Calculated properties

RaPo3 (space group P4/mbm), (100) surface, 12.3 Å film | BEEF-vdW (remark: doubtful: it includes the strain energy of another functional's geometry) | surface energy γ 0.27 J/m2
intermetallic HfCo<sub>2</sub>Ga<sub>5</sub> (space group No. 139), (1 0 0) surface, t<sub>film</sub> = 3.9 Å | GGA-PBEsol | surface energy γ 1.82 J/m2